Calculated properties

- Ba₂CeThP₄ (P2/m): HSE06 theoretical smallest direct gap 0.89 eV, theoretical band gap with SOC 0.81 eV, theoretical smallest same-k valence-to-conduction gap with SOC 0.83 eV
- BaN (C2/m), at 300 kelvin: r²SCAN+rVV10 median vg of heat-carrying phonons 1.9 km s⁻¹
- smirnite (Bi₂O₂(TeO₃)), missing O atom (v_O), 4a position with (x, y, z) = (0, 0, 0.27): HSE06 (remark: further charges may be stable) (2+/0) charge transition level above the VBM 2.52 eV, (2+/0) charge transition level below the CBM 0.63 eV
- Cu₂SiSe₃ (Cmc2₁): r²SCAN k²_max (thickness-shear mode) 0.2 %, highest transverse thin-film piezoelectric coefficient e31,f 0.15 C/m², maximum piezoelectric energy-harvesting figure of merit (FOM) 0.2 GPa